Calculated properties

Sr2AgPdNi8 [P-6m2] | MACE-MPA-0 (machine-learned potential) | B_0 96 GPa
Pa2Pt4BeSi3 [P-4m2] | DFT-r2SCAN | 6d-projected local density of states at the Fermi level per eV per protactinium atom 0.31 | 5f-projected local density of states at the Fermi level per eV per protactinium atom 1.08 | 5d-projected local density of states at the Fermi level per eV per platinum atom 0.28 | 3p-projected local density of states at the Fermi level per eV per silicon atom 0.21
BiSbTe [Pnma], at 600 K | r²SCAN+rVV10 | 3rd-order/2nd-order force ratio in percent for thermal displacements with classical statistics 29 | 100 × τ_4ph⁻¹/τ_total⁻¹ for heat-carrying modes 23 | coherence contribution to lattice thermal conductivity in percent 14
orthorhombic Sc4AsO2 [Cccm, #66] | DFT-r2SCAN | electron count per formula unit in the interstitial region 0.23
monoclinic Rb3Ac2BiS6 [C2/m, #12], Ac-on-Rb antisite defect, 4g site at (0, 0.33, 0) | r²SCAN+rVV10 with HSE06 band edges (remark: further charges may be stable) | full width at half maximum of the emission band at 300 K for hole capture at charge +1 0.54 eV
Sc4C3 [I-43d], interstitial Ni | DFT-r2SCAN (remark: with the framework broken) | single-atom nickel binding energy in the host -2.52 eV
BaMg2 [P63/mmc] | DFT-r2SCAN | real part of the dielectric function at 633 nm -9.3 | imaginary part of the relative permittivity at 633 nm 9.3
orthorhombic Sc2GaSb [Cmcm, #63] | DFT-r2SCAN | antimony 5s occupation number per atom 1.6 | barycentre of the filled part of the Sb 5s band referenced to the Fermi energy -9.49 eV | antimony 5p occupation number per atom 4.0 | barycentre of the filled part of the Sb 5p band referenced to the Fermi energy -2.61 eV
CaPt4In6 [I-42m] | DFT-r2SCAN | D(E_F) with spin-orbit interaction 0.42 per eV per atom
monoclinic Y2ZrN3 [C2/m, #12] | BEEF-vdW | V/N 13.8 Å3/atom
Ge3Si5 [R3m], +1.6% uniaxial strain along [0001] | DFT-HSE06 | softest optical mode frequency at q = 0 (negative if unstable) 65.61 1/cm
monoclinic Ca2BiF [P2_1/c, #14], Bi-on-F antisite defect, at the chemical potential limit most favorable to the defect | r²SCAN+rVV10 with HSE06 band edges | defect formation energy at the valence band maximum (q = +1) 1.99 eV | defect formation energy at the valence band maximum (q = 0) 2.25 eV | defect formation energy at the valence band maximum (q = -1) 3.45 eV | defect formation energy at the valence band maximum (q = -2) 5.35 eV
orthorhombic ZrIrZn2 [Pmmn, #59] | DFT-r2SCAN | ρλ along the worst axis 15.9 ×10⁻¹⁶ Ω m²
tetragonal CaTaWO6 [P4_2nm, #102] | r²SCAN+U | tantalum 5d occupation number per atom 2.3 | VBM-referenced center of mass of the occupied Ta 5d partial DOS -5.22 eV | tungsten 5d occupation number per atom 3.2 | VBM-referenced center of mass of the occupied W 5d partial DOS -4.80 eV | oxygen 2p occupation number per atom 5.0 | VBM-referenced center of mass of the occupied O 2p partial DOS -3.97 eV
monoclinic MgPd6Sb2 [C2/m, #12] | DFT-r2SCAN | size of the Sb NMR quadrupolar coupling C_Q 61.4 MHz | Sb NQR frequency ν_NQR (highest line) 17.4 MHz
CaMg3O4 [Pmmm], holes | r²SCAN + SOC | (S²σ/τ)_max at T = 300 K 13 ×10¹⁰ W/(m K² s) | (S²σ/τ)_max at T = 600 K 40 ×10¹⁰ W/(m K² s) | (S²σ/τ)_max at T = 900 K 62 ×10¹⁰ W/(m K² s)